First-principles data

formula  symmetry  case  functional  result
GaSnON  Pca21  at 600 K  r2SCAN+rVV10  κph 11 W m⁻¹ K⁻¹; lattice thermal conductivity κ_pure of isotopically pure material 11 W m⁻¹ K⁻¹; lattice thermal conductivity including grain-boundary scattering (100 nm grains) 5.1 W m⁻¹ K⁻¹; lattice thermal diffusivity αL 4.5 mm²/s; volumetric heat capacity at constant volume 2.47 MJ/(m³ K); heat-capacity-weighted mean anharmonic linewidth relative to frequency (%) 1.4
CuCo4InSe8  F-43m  at 300 K  r2SCAN  κph 7.7 W m⁻¹ K⁻¹; lattice thermal conductivity κ_pure of isotopically pure material 7.8 W m⁻¹ K⁻¹; lattice thermal conductivity including grain-boundary scattering (100 nm grains) 3.9 W m⁻¹ K⁻¹; lattice thermal diffusivity αL 3.8 mm²/s; volumetric heat capacity at constant volume 2.02 MJ/(m³ K); heat-capacity-weighted mean anharmonic linewidth relative to frequency (%) 0.93
CsTe2O6  R-3m  at 300 K  r2SCAN  κph 2.5 W m⁻¹ K⁻¹; lattice thermal conductivity κ_pure of isotopically pure material 2.5 W m⁻¹ K⁻¹; lattice thermal conductivity including grain-boundary scattering (100 nm grains) 2.0 W m⁻¹ K⁻¹; lattice thermal diffusivity αL 1.2 mm²/s; volumetric heat capacity at constant volume 2.08 MJ/(m³ K); heat-capacity-weighted mean anharmonic linewidth relative to frequency (%) 2.5
Li3AuO3  P42/mnm  at 300 K  r2SCAN  κph 6.5 W m⁻¹ K⁻¹; lattice thermal conductivity κ_pure of isotopically pure material 6.5 W m⁻¹ K⁻¹; lattice thermal conductivity including grain-boundary scattering (100 nm grains) 3.3 W m⁻¹ K⁻¹; lattice thermal diffusivity αL 2.2 mm²/s; volumetric heat capacity at constant volume 2.89 MJ/(m³ K); heat-capacity-weighted mean anharmonic linewidth relative to frequency (%) 4.0
orthorhombic NdGaO3  -  at 600 K  r2SCAN  lattice contribution to the thermal conductivity parallel to a 2.9 W m⁻¹ K⁻¹; lattice thermal conductivity along the b axis 3.5 W m⁻¹ K⁻¹; lattice thermal conductivity along the c axis 3.6 W m⁻¹ K⁻¹
Zn3BeSe4  I-42m  at 600 K  r2SCAN  lattice contribution to the thermal conductivity parallel to a 6.9 W m⁻¹ K⁻¹; lattice thermal conductivity along the b axis 6.9 W m⁻¹ K⁻¹; lattice thermal conductivity along the c axis 6.6 W m⁻¹ K⁻¹
LaIn(AsO4)2  I-4  at 300 K  r2SCAN  lattice contribution to the thermal conductivity parallel to a 2.2 W m⁻¹ K⁻¹; lattice thermal conductivity along the b axis 2.2 W m⁻¹ K⁻¹; lattice thermal conductivity along the c axis 1.3 W m⁻¹ K⁻¹
Li2O2  P-6m2  at 300 K  r2SCAN  κph 6.4 W m⁻¹ K⁻¹; lattice thermal conductivity κ_pure of isotopically pure material 6.5 W m⁻¹ K⁻¹; lattice thermal conductivity including grain-boundary scattering (100 nm grains) 5.8 W m⁻¹ K⁻¹; lattice thermal diffusivity αL 1.7 mm²/s; volumetric heat capacity at constant volume 3.72 MJ/(m³ K); heat-capacity-weighted mean anharmonic linewidth relative to frequency (%) 6.6
Mg8B5N10I  Imma  at 600 K  r2SCAN  κph 4.2 W m⁻¹ K⁻¹; lattice thermal conductivity κ_pure of isotopically pure material 4.3 W m⁻¹ K⁻¹; lattice thermal conductivity including grain-boundary scattering (100 nm grains) 3.4 W m⁻¹ K⁻¹; lattice thermal diffusivity αL 1.7 mm²/s; volumetric heat capacity at constant volume 2.41 MJ/(m³ K); heat-capacity-weighted mean anharmonic linewidth relative to frequency (%) 2.3
TiVO3  R-3  at 600 K  r2SCAN+U  κph 7.1 W m⁻¹ K⁻¹; lattice thermal conductivity κ_pure of isotopically pure material 7.1 W m⁻¹ K⁻¹; lattice thermal conductivity including grain-boundary scattering (100 nm grains) 5.2 W m⁻¹ K⁻¹; lattice thermal diffusivity αL 2.0 mm²/s; volumetric heat capacity at constant volume 3.65 MJ/(m³ K); heat-capacity-weighted mean anharmonic linewidth relative to frequency (%) 3.0
SrBiF7  P21/m  at 300 K  r2SCAN  lattice contribution to the thermal conductivity parallel to a 0.76 W m⁻¹ K⁻¹; lattice thermal conductivity along the b axis 0.79 W m⁻¹ K⁻¹; lattice thermal conductivity along the c axis 0.94 W m⁻¹ K⁻¹
SmMoO4F  P21/c  at 600 K  r2SCAN  κph 1.2 W m⁻¹ K⁻¹; lattice thermal conductivity κ_pure of isotopically pure material 1.2 W m⁻¹ K⁻¹; lattice thermal conductivity including grain-boundary scattering (100 nm grains) 1.1 W m⁻¹ K⁻¹; lattice thermal diffusivity αL 0.48 mm²/s; volumetric heat capacity at constant volume 2.58 MJ/(m³ K); heat-capacity-weighted mean anharmonic linewidth relative to frequency (%) 8.0